Ra2ZnIrO6 in Fm-3m by DFT-r2SCAN -> per-atom electron population of the occupied Zn(3d) states 9.9, Zn 3d-band center vs. VBM (occupied states) -5.58 eV, per-atom electron population of the occupied Ir(5d) states 6.1, Ir 5d-band center vs. VBM (occupied states) -4.83 eV, per-atom electron population of the occupied O(2p) states 5.1, O 2p-band center vs. VBM (occupied states) -2.68 eV
Co₃Rh₄ in I4/mmm, #139 by r²SCAN + spin-orbit coupling -> MAE density 1.61 MJ/m³, magnetocrystalline anisotropy (MCA) 0.30 meV per magnetic atom, μ₀H_K 3.1 T, magnetic hardness parameter √(K/(μ₀M_s²)) 1.10, BH_max limit 335 kJ/m³, spin magnetization 1.30 T
Zr₂Pd₂AlBi in I-42d, #122 by DFT-r2SCAN -> splitting of the top two valence bands 0.00 eV
Rb₂TeAt₆ in I4/m, #87, (101) facet, d_slab = 13.5 Å by DFT-r2SCAN -> calculated Eg^dir 1.443 eV